Crystal & Space group & Case & Method & Remark & Result \\
\hline
Ge2N6Sr5 & C2/c, monoclinic & p-type carriers & r2SCAN+SOC & - & peak relaxation-time-normalized power factor at 300 K 6.8 ×10¹⁰ W/(m K² s) \\
magnesium orthovanadate & Cmce, orthorhombic & p-type carriers & r2SCAN+SOC & - & peak relaxation-time-normalized power factor at 300 K 6.7 ×10¹⁰ W/(m K² s); peak relaxation-time-normalized power factor at 900 K 13 ×10¹⁰ W/(m K² s) \\
CuInP2Se6 & P-31c & holes & r2SCAN+SOC & The undoped crystal's own electrons and holes change the coefficient by 10 μV/K or more up to 10¹⁹ per cm³ at 600 K and up to 10²⁰ at 900 K, and the second set's often at heavier doping and lower temperature too. Those values, of which some even have their sign reversed, hang on the gap, and on giving electrons and holes the same relaxation time. r2SCAN usually makes a gap too narrow & peak relaxation-time-normalized power factor at 300 K 13 ×10¹⁰ W/(m K² s); peak relaxation-time-normalized power factor at 900 K 16 ×10¹⁰ W/(m K² s) \\
orthorhombic perovskite scandium aluminate & - & conduction-band electrons & r2SCAN+SOC & - & peak relaxation-time-normalized power factor at 300 K 15 ×10¹⁰ W/(m K² s); peak relaxation-time-normalized power factor at 600 K 22 ×10¹⁰ W/(m K² s); peak relaxation-time-normalized power factor at 900 K 23 ×10¹⁰ W/(m K² s) \\
Se2Te & P-3m1, trigonal & conduction-band electrons & HSE06+SOC & - & (PF/τ)_max (300 K, abs(S) ≥ 100 μV/K) 1.1 ×10¹⁰ W/(m K² s); (PF/τ)_max (600 K, abs(S) ≥ 100 μV/K) 4.1 ×10¹⁰ W/(m K² s) \\
Cs3F7Si & P4/mbm, tetragonal & p-type carriers & HSE06+SOC & - & peak relaxation-time-normalized power factor at 300 K 38 ×10¹⁰ W/(m K² s); peak relaxation-time-normalized power factor at 600 K 50 ×10¹⁰ W/(m K² s); peak relaxation-time-normalized power factor at 900 K 53 ×10¹⁰ W/(m K² s) \\
zinc beryllium sulfide ZnBeS2 & P-4m2, tetragonal & p-type carriers & r2SCAN+SOC & - & peak relaxation-time-normalized power factor at 300 K 9.8 ×10¹⁰ W/(m K² s); peak relaxation-time-normalized power factor at 600 K 34 ×10¹⁰ W/(m K² s); peak relaxation-time-normalized power factor at 900 K 68 ×10¹⁰ W/(m K² s) \\
P2S3Se3Sn & R3, rhombohedral & conduction-band electrons & HSE06+SOC & - & peak relaxation-time-normalized power factor at 300 K 11 ×10¹⁰ W/(m K² s); peak relaxation-time-normalized power factor at 600 K 22 ×10¹⁰ W/(m K² s); peak relaxation-time-normalized power factor at 900 K 27 ×10¹⁰ W/(m K² s) \\
H4Mg3O9Si2 & P31m, trigonal & p-type carriers & HSE06+SOC & - & peak relaxation-time-normalized power factor at 300 K 17 ×10¹⁰ W/(m K² s); peak relaxation-time-normalized power factor at 600 K 30 ×10¹⁰ W/(m K² s); peak relaxation-time-normalized power factor at 900 K 38 ×10¹⁰ W/(m K² s) \\
thallium vanadium sulfide & I-43m, cubic & conduction-band electrons & r2SCAN+SOC & - & peak relaxation-time-normalized power factor at 300 K 25 ×10¹⁰ W/(m K² s); peak relaxation-time-normalized power factor at 600 K 37 ×10¹⁰ W/(m K² s); peak relaxation-time-normalized power factor at 900 K 41 ×10¹⁰ W/(m K² s) \\
cubic perovskite rubidium cadmium fluoride & - & conduction-band electrons & r2SCAN+SOC & - & peak relaxation-time-normalized power factor at 300 K 2.8 ×10¹⁰ W/(m K² s); peak relaxation-time-normalized power factor at 600 K 7.8 ×10¹⁰ W/(m K² s); peak relaxation-time-normalized power factor at 900 K 14 ×10¹⁰ W/(m K² s) \\
hafnium titanium oxide HfTi2O6 & C2/m, monoclinic & p-type carriers & HSE06+SOC & - & peak relaxation-time-normalized power factor at 300 K 32 ×10¹⁰ W/(m K² s); peak relaxation-time-normalized power factor at 600 K 57 ×10¹⁰ W/(m K² s); peak relaxation-time-normalized power factor at 900 K 68 ×10¹⁰ W/(m K² s) \\